Simulation summary

NaMgF3 (001)/GdAlO3 (100) interface, coincidence cell 2; r²SCAN+rVV10; work of separation W_sep 2.35 J/m2; minimum interfacial distance 1.98 angstrom; interface dipole barrier -0.548 eV
TiO2 (100) [P4_2/mnm]/CaI2 (0001) interface; r²SCAN+rVV10; work of separation W_sep 0.166 J/m2; minimum interfacial distance 3.26 angstrom; interface dipole barrier 0.0856 eV
CuRhO2 (10-11)/monoclinic Ga2O3 (100) interface, coincidence cell 2; r²SCAN+rVV10; work of separation W_sep 1.45 J/m2; minimum interfacial distance 1.92 angstrom; interface dipole barrier 0.0851 eV
Co2Si (100)/β-W (100) interface; r²SCAN+rVV10; work of separation W_sep 5.80 J/m2; minimum interfacial distance 2.31 angstrom; ΔΦ (film relative to the substrate) -1.07 eV
Sb2Te (0001)/Rh2P (111) interface; r²SCAN+rVV10; work of separation W_sep 1.49 J/m2; minimum interfacial distance 2.52 angstrom; ΔΦ (film relative to the substrate) 0.0549 eV
Fm-3m Ir(111) on P42/nmc HfO2(101); r²SCAN+rVV10 (remark: this method failed a lab check: work of separation); work of separation W_sep 1.55 J/m2
AlGaN2 (100) [wurtzite (11-20)]/KAgO (101) interface; r²SCAN+rVV10; work of separation W_sep 0.998 J/m2; minimum interfacial distance 1.79 angstrom; interface dipole barrier 2.11 eV
I-42d CuInSe2(110) on I-42d ZnGeAs2(110); r²SCAN+rVV10; ideal work of separation 1.35 J/m2; minimum distance across the interface 2.33 angstrom; interface dipole potential step 0.00 eV
Ta2C (0001) (anti-CdI2 type) with a Sn (100) overlayer; r²SCAN+rVV10; work of separation W_sep 3.16 J/m2; work of adhesion (lesser of the work of separation and twice the metal surface energy) 1.19 J/m2; contact angle 0 deg; interfacial spacing d 2.41 angstrom
Si (111)/GeSb2Te4 (0001) interface; r²SCAN+rVV10; work of separation W_sep 0.81 J/m2; minimum interfacial distance 2.71 angstrom; interface dipole barrier 0.88 eV
HgCdTe2 (001) [zincblende (100)]/cubic SrZrO3 (100) interface; r²SCAN+rVV10; work of separation W_sep 0.50 J/m2; minimum interfacial distance 2.32 angstrom; interface dipole barrier 1.41 eV
Y4C5 (010)/TiSi (001) interface; r²SCAN+rVV10; work of separation W_sep 3.86 J/m2; minimum interfacial distance 2.05 angstrom; ΔΦ (film relative to the substrate) -1.17 eV
P4/nmm HfSiS(001) on P63/mmc Co(0001); r²SCAN+rVV10; work of separation W_sep 1.75 J/m2; minimum interfacial distance 2.16 angstrom; ΔΦ (film relative to the substrate) -0.30 eV
R-3m KNdTe2(0001) on P63/mmc MoTe2(0001); r²SCAN+rVV10; work of separation W_sep 0.225 J/m2; minimum interfacial distance 3.47 angstrom; interface dipole barrier -1.51 eV
HgIn (01-12)/Cu (110) interface, coincidence cell 4; r²SCAN+rVV10; work of separation W_sep 2.22 J/m2; minimum interfacial distance 2.63 angstrom; ΔΦ (film relative to the substrate) -0.510 eV
Al (100)/CsS (011) interface; r²SCAN+rVV10 (remark: this method failed a lab check: work of separation); work of separation W_sep 0.268 J/m2